Calculated properties

HSE06 run on La3Au3Bi3As (space group R3c) finished: total magnetic moment = 0.00 μB/formula unit
r²SCAN run on Ba3FeTa2O9 (space group P-3m1) finished: total magnetic moment = 0.00 μB/formula unit
r²SCAN run on MgInP8 (space group P-1) finished: total magnetic moment = 0.00 μB/formula unit
r²SCAN run on La4Te3 (space group I-43d) finished: total magnetic moment = 0.00 μB/formula unit
HSE06 run on rock salt EuTe (remark: in its own antiferromagnetic order) finished: total magnetic moment = 0.00 μB/formula unit